First-principles data

Compound & Symmetry & Method & Result \\
\hline
CMo2Si2Y & P4/mmm & DFT-r2SCAN & maximum ρλ over the transport axes 15.6 ×10⁻¹⁶ Ω m² \\
Ag2In6Sn & C2/m & DFT-r2SCAN & maximum ρλ over the transport axes 14.7 ×10⁻¹⁶ Ω m² \\
Ba2CaSn2Sb4 & C2/m & r²SCAN+rVV10 & maximum ρλ over the transport axes 102 ×10⁻¹⁶ Ω m² \\
PSc2Sn & Cmcm & DFT-r2SCAN & maximum ρλ over the transport axes 42.4 ×10⁻¹⁶ Ω m² \\
ScHf5Fe6 & Immm & DFT-r2SCAN & maximum ρλ over the transport axes 24.6 ×10⁻¹⁶ Ω m² \\
Fe6PtRh & P4/mmm & DFT-r2SCAN & maximum ρλ over the transport axes 13.0 ×10⁻¹⁶ Ω m²; transport spin polarization 67 % \\
AuNb4Ta4 & I4/mmm & DFT-r2SCAN & maximum ρλ over the transport axes 13.2 ×10⁻¹⁶ Ω m² \\
Fe6SiB2 & Immm & DFT-r2SCAN & maximum ρλ over the transport axes 15.7 ×10⁻¹⁶ Ω m²; transport spin polarization 60 % \\
Sr2IrPtSn4 & Amm2 & DFT-r2SCAN & maximum ρλ over the transport axes 24.6 ×10⁻¹⁶ Ω m² \\
Ca3Au6Zn5 & Pmmn & DFT-r2SCAN & maximum ρλ over the transport axes 29.7 ×10⁻¹⁶ Ω m² \\
HfVFe & Imma & DFT-r2SCAN & maximum ρλ over the transport axes 14.2 ×10⁻¹⁶ Ω m²; transport spin polarization -9 % \\
CoNi2Pd & P4/mmm & DFT-r2SCAN & maximum ρλ over the transport axes 9.27 ×10⁻¹⁶ Ω m²; transport spin polarization 37 % \\